Calculated properties

crystal, symmetry, system, theory, median heat-carrier MFP [nm], median speed of heat-carrying phonons [km/s], median relaxation time τ of the heat carriers [ps]
SrHI, P4/nmm, at 300 K, r2SCAN+rVV10, 12, 1.7, 7.3
tantala, #12, at 600 K, DFT-r2SCAN, 6.3, 4.1, 1.6